Q: What does r²SCAN+rVV10 give for R-3m RbLaS2(10-14) on F-43m ZrCoBi(100), fit 2?
A: The work of separation is 1.50 J/m², the shortest distance across is 2.39 Å and the interface dipole is -1.43 eV.

Q: What does DFT (r2SCAN) give for AgAlS2 (space group R-3m, rhombohedral) (uniaxially strained by -1.2% along [1-100]) (remark: without LO-TO splitting)?
A: The highest zone-center phonon frequency is 468 cm-1.

Task: estimate the DFT (r2SCAN) result for Au2MnZn6 (space group C2/m, monoclinic).
Answer: net magnetic moment 0.0 μB/atom

Task: estimate the r²SCAN+rVV10 result for NdScO3(100) on top of SrTa2O6(100).
Answer: work of separation 2.72 J/m², shortest distance across 2.11 Å and interface dipole -0.18 eV

Q: What does DFT (r2SCAN) give for a V_Zr⁰ center in RhSnZr (space group P-62c, hexagonal) (Zr-rich conditions)?
A: The formation energy is 3.1 eV.

Q: What does rVV10 give for AsCl4Sb3Te4 (space group Cm, monoclinic)?
A: The lowest optical phonon at the zone centre (negative if imaginary) is 37.53 cm⁻¹.

Q: What does hybrid DFT (HSE06) give for Ce3Cs2S6 (space group C2/m, monoclinic)?
A: The calculated least direct gap is 1.39 eV.

Task: estimate the hybrid DFT (HSE06) result for a F_S center in Mo2SSe3 (space group P3m1, trigonal).
Answer: transition level above valence band (+1/0) 0.39 eV and transition level below conduction band (+1/0) 0.83 eV